First-principles data

Calculations on monoclinic ThV2O6 in C2/m with r²SCANh yield a r2SCANh band gap of 2.29 eV and an offset of the lowest direct bandgap above the fundamental bandgap with the r2SCANh hybrid functional of 0.00 eV.